## Ba2BiO4 (I4/mmm)
r2SCAN results
Ba 5p orbital occupancy per atom: 5.9
normalized first moment of the occupied Ba 5p projected density of states about EF: -12.78 eV
Bi 6s orbital occupancy per atom: 1.4
normalized first moment of the occupied Bi 6s projected density of states about EF: -9.22 eV
Bi 6p orbital occupancy per atom: 1.2
normalized first moment of the occupied Bi 6p projected density of states about EF: -5.21 eV

## La4Si2O7S3 (I41/amd), V on La's site, site 16h at 0 0.01 0.34
r2SCAN with HSE06 band edges results
remark: further charges may be stable
number of unpaired spins in charge state +1: 1
number of unpaired spins in charge state 0: 2
number of unpaired spins in charge state -1: 3
number of unpaired spins in charge state -3: 5

## CdS/MgS interface (substrate: Zn0.375Cd0.625S(001))
HSE06 with spin–orbit coupling results
conduction band discontinuity ΔEc (positive if higher in MgS): 1.480 eV
valence band discontinuity ΔEv (positive if higher in CdS): 0.967 eV
theoretical bandgap of CdS: 2.054 eV
theoretical bandgap of MgS: 4.501 eV

## Mo23Rh4Al3 (P4/mmm)
r2SCAN results
ΔHf: -0.2 eV atom⁻¹

## Sc3ZrTi2N6 (C2/m)
r2SCAN results
spectral position of the reflectivity minimum: 570 nm
reflectance at the local minimum of the reflection spectrum: 13 %

## Y4NiN3 (Cmcm)
r2SCAN results
theoretical density: 5.96 g/cc
decomposition energy (negative if stable): 37 meV atom⁻¹
cohesive energy: 5.96 eV atom⁻¹
Fermi-level density of states: 0.23 per eV per atom

## Ni4N (Pm-3m), double counting: fixed, kelvin: 600
PBEsol+DMFT at 600 K with a fixed double counting results
smaller of the magnetic-ion shares of the valence and conduction band edge states in DMFT, taken as 0 when no gap exists or a wide band sets it: 0.00 %

## Ba2Ga3Ge (Imm2)
PBEsol results
volume per atom: 27 A^3/atom

## Na3VO4 (Pmn21), NM calculation
r2SCAN+U+rVV10 results
ΔHf: -2.3 eV atom⁻¹
measured: Na3VO4 (phase not stated): formation enthalpy -1768 kJ/mol (298 K)

## Pd2Co3Pt2Ni (I-4m2), (100)-plane biaxial strain: +1.5%, cell clamped out of plane
r2SCAN results
mean nearest-neighbor separation: 2.649 Å
minimum distance from Ni to its nearest neighbors: 2.640 Å
distance from Ni to its farthest first-shell neighbor: 2.715 Å

## Ta2RuPt (C2/m)
r2SCAN results
EFG tensor eigenvalue Vzz for Ta: 8.59 ×10²¹ V/m²
tantalum electric field gradient (EFG) asymmetry parameter: 0.69
magnitude of CQ(Ta): 659 MHz
frequency of the uppermost Ta NQR line: 134 MHz
EFG tensor eigenvalue Vzz for Ru: 6.16 ×10²¹ V/m²

## La2ScPd4Sb3 (P-4m2)
r2SCAN results
spectral position of the reflectivity minimum: 540 nm
reflectance at the local minimum of the reflection spectrum: 42 %